Simulation summary

With PET-OMat-S (machine-learned potential), we obtain for hexagonal ZrHfInC (space group P-6m2) a volume of the unit cell of 145.2 Å³, a number of formula units Z of 2 and a volume per atom of 18.15 Å³. With r2SCAN-L, we obtain for hexagonal ZrAgGa (space group P-6m2) a volume of the unit cell (3 atoms) of 55.19 Å³. With r²SCAN, we obtain for hexagonal La5RuPb3 (space group P63/mcm) a volume of the unit cell (18 atoms) of 582.5 Å³. Calculations on tetragonal La2MnO2Cl4 (space group P-4m2) with r2SCAN+rVV10 yield a volume of the unit cell of 190.0 Å³, a number of formula units Z of 1 and a volume per atom of 21.11 Å³. Calculations on Sr2HgAsSb (space group Cmc21) with HSE06 yield a volume of the unit cell (20 atoms) of 625.9 Å³. Calculations on GeCoSi (space group Pnma) with r²SCAN yield a volume of the unit cell (Z = 4) of 160.5 Å³ and a volume per atom of 13.37 Å³. Calculations on MgVPt14 (space group P4/mmm) with r²SCAN yield a volume of the unit cell (16 atoms) of 241.3 Å³. Calculations on orthorhombic KV4O10 (space group Cmcm) with HSE06 yield a volume of the unit cell of 805.8 Å³, a number of formula units Z of 4 and a volume per atom of 13.43 Å³.